Simulation summary

* B4AlSb5 (Imm2): PET-OMAD-S (machine-learned potential) conventional cell volume 394.0 Å³, number of atoms in the cell 20, volume per atom 19.70 Å³
* AlZn3 (R-3m): PET-OMat-S (machine-learned potential) conventional cell volume (hexagonal axes, 12 atoms) 187.2 Å³
* RbGeH3 (R3m): r2SCAN+rVV10 conventional cell volume (hexagonal axes) 303.0 Å³, number of atoms in the cell 15
* InNaO (P4/mmm): RPBE conventional cell volume (3 atoms) 56.25 Å³, volume per atom 18.75 Å³
* MgSc (P4/mmm): PET-MAD-S 1.6 (machine-learned potential) conventional cell volume (Z = 1) 46.72 Å³, volume per atom 23.36 Å³
* Sr3Ga2O6 (I4/mmm): DFT-r2SCAN conventional cell volume 301.2 Å³, number of formula units Z 2
* CuPdVO6 (P21212): DFT-r2SCAN conventional cell volume 179.1 Å³, number of formula units Z 2
* ordered TaW4.5Mo0.5 (P-3m1): r2SCAN+D3(BJ)-ATM conventional cell volume (12 atoms) 192.6 Å³
* CaCd(SO4)2 (I-4m2): DFT-r2SCAN conventional cell volume (Z = 2) 292.3 Å³
* D023 ZrAl3 (I4/mmm): EAM (force field) conventional cell volume (Z = 4) 295.6 Å³, volume per atom 18.48 Å³
* YAl2 (Fd-3m): DFT-HSE06 conventional cell volume 487.7 Å³, number of atoms in the cell 24
* Cr4TiC5 (R-3m): DFT-HSE06 conventional cell volume (hexagonal axes, Z = 3) 271.5 Å³